Computed values

When the HfS2 (0001)/BeO (11-20) interface is calculated with r2SCAN+rVV10, the ideal work of separation is 0.314 J/m2, the shortest interatomic distance across the interface is 2.91 Å and the interfacial dipole energy is -0.182 eV.

We ran r2SCAN+SOC on electrons in BiIn2S4 in Imma (remark: The undoped crystal's own electrons and holes change the coefficient by 10 μV/K or more up to 10²¹ per cm³ at 300 K, up to 10²¹ at 600 K and up to 10²¹ at 900 K, and the second set's often at heavier doping and lower temperature too. Those values hang on the overlap, and on giving electrons and holes the same relaxation time. r2SCAN can close a real gap. HSE06 gives these bands no gap) and found that its thermoelectric power at 300 K and a carrier density of 1e+18 cm⁻³ is -3 μV K⁻¹, its thermoelectric power at 300 K and a carrier density of 1e+19 cm⁻³ is -3 μV K⁻¹, its thermoelectric power at 300 K and a carrier density of 1e+20 cm⁻³ is -3 μV K⁻¹ and its thermoelectric power at 300 K and a carrier density of 1e+21 cm⁻³ is -1 μV K⁻¹.

When tetragonal SrCo2P4 in I4/mmm, tetragonal is calculated with DFT (PBEsol), the electronic DOS in a window of about ±0.4 eV centered on the Fermi energy is 0.539 states/eV per atom.

We ran HSE06 hybrid DFT on rhombohedral ordered In0.5Al0.5P0.75As0.25 in R3m, rhombohedral (ε_biax = +1.5% in the (0001) plane) and found that its lowest zone-center optical phonon frequency (negative if imaginary) is 44.79 1/cm.

When holes in monoclinic Cs2SiS3 in C2/m, monoclinic is calculated with HSE06+SOC (remark: The holes are so heavy that they may hop rather than move in bands, which the calculation assumes), the highest power factor normalised by the relaxation time at 300 K is 6.8 ×10¹⁰ W/(m K² s), the highest power factor normalised by the relaxation time at 600 K is 7.6 ×10¹⁰ W/(m K² s) and the highest power factor normalised by the relaxation time at 900 K is 8.1 ×10¹⁰ W/(m K² s).

We ran r2SCAN meta-GGA on the tetragonal Sr2Ir4InSb3 (001) surface in P-4m2, tetragonal (outermost layer Sb, subsurface 2 Ir) and found that its workfunction is 4.20 eV.

We ran r2SCAN meta-GGA on triclinic Ca3Y3N5 in P-1, triclinic and found that its K0 is 92 GPa.

We ran r2SCAN meta-GGA on ZrMoCN in R3m and found that its E_f is -0.87 eV per atom.